Calculated properties

| Compound | Space group | Theory | E(lowest non-FM order) − E(FM) [meV per magnetic atom] |
|---|---|---|---|
| Sr15Co2Sc2Ti6O35 | P-1 | r2SCAN | -3 |
| NiFe2O4 | Imma | r2SCAN+U | -187 |